Simulation summary

* Ta<sub>3</sub>GaC (Cmcm, orthorhombic): DFT-PBEsol unit cell volume (20 atoms) 287.8 Å³
* Zr<sub>2</sub>S<sub>3</sub>Se (P3m1, trigonal): MACE-MPA-0+D3(BJ) (machine-learned potential) unit cell volume 138.1 Å³, number of formula units Z 1, volume per atom 23.02 Å³
* PdAgAu<sub>2</sub>Sn<sub>6</sub> (P2<sub>1</sub>/c, monoclinic): DFT-r2SCAN unit cell volume (20 atoms) 462.2 Å³, volume per atom 23.11 Å³
* Cd4S2SeTe (I-4): r²SCAN+rVV10 unit cell volume 448.3 Å³, number of atoms in the cell 16, volume per atom 28.02 Å³
* ordered Mg<sub>0.5</sub>Zn<sub>0.5</sub>Se (P3m1, trigonal): DFT-PBE unit cell volume 100.9 Å³, number of atoms in the cell 4
* Ba<sub>3</sub>B<sub>2</sub> (P6<sub>3</sub>/mcm, hexagonal): DFT-r2SCAN unit cell volume 427.8 Å³, number of atoms in the cell 10
* titania (P2<sub>1</sub>/c, monoclinic): DFT-PBEsol unit cell volume 578.7 Å³, number of atoms in the cell 24, volume per atom 24.11 Å³
* InAl<sub>5</sub>P<sub>6</sub> (Cm, monoclinic): PET-OMAD-S (machine-learned potential) unit cell volume 509.1 Å³, number of atoms in the cell 24